Task: estimate the MACE-MPA-0 (machine-learned potential) result for GeSc2Te4 in I-4m2.
Answer: unit cell volume 414.7 Å³ and number of atoms in the cell 14

Q: What does DFT (PBE) give for tetragonal LiCoAs in P4/nmm?
A: The unit cell volume is 86.45 Å³ and the number of atoms in the cell is 6.

Task: estimate the r2SCAN meta-GGA result for monoclinic Sr<sub>3</sub>NiAg in C2/m.
Answer: volume of the conventional unit cell (Z = 4) 714.1 Å³ and volume per atom 35.71 Å³

Q: What does HSE06 hybrid DFT give for rhombohedral RbAlSbH in R3m?
A: The cell volume (hexagonal axes) is 331.7 Å³ and the number of formula units Z is 3.

Q: What does DFT (PBEsol) give for orthorhombic Pt<sub>2</sub>GaSb in Pmn2<sub>1</sub>?
A: The cell volume (Z = 2) is 141.5 Å³.

Q: What does r2SCAN meta-GGA give for SrCuAgGe2 in I-4m2?
A: The cell volume V is 200.3 Å³ and the number of formula units Z is 2.

Q: What does DFT (PBEsol) give for hexagonal TiZrIn in P6<sub>3</sub>/mmc?
A: The volume of the conventional unit cell is 118.1 Å³ and the number of formula units Z is 2.

Task: estimate the r2SCAN meta-GGA result for stumpflite (PtSb).
Answer: cell volume V 83.52 Å³ and number of formula units Z 2